With HSE06, we obtain for Al4 As4 In1 Sb1 (space group R3m, No. 160) a computed direct gap E_g,dir of 1.337 eV.

Calculations on free holes in Hf1 Pt4 Sb4 Ti2 (space group I-42m, No. 121) with r2SCAN with spin–orbit coupling (remark: The undoped crystal's own electrons and holes change the coefficient by 10 μV/K or more up to 10¹⁹ per cm³ at 900 K, and the second set's often at heavier doping and lower temperature too. Those values hang on the gap, and on giving electrons and holes the same relaxation time. HSE06 gives these bands a gap of 1.36 eV) yield a maximum S²σ/τ at 300 K of 15 ×10¹⁰ W/(m K² s), a maximum S²σ/τ at 600 K of 34 ×10¹⁰ W/(m K² s) and a maximum S²σ/τ at 900 K of 46 ×10¹⁰ W/(m K² s).

With r²SCAN, we obtain for NaPuMoO4(SO4) (space group I-4) an atomic volume of 13 Å³/atom.

With r²SCAN, we obtain for Ga3 In1 Sb4 (space group Pm, No. 6) an E_form of -0.2 eV per atom.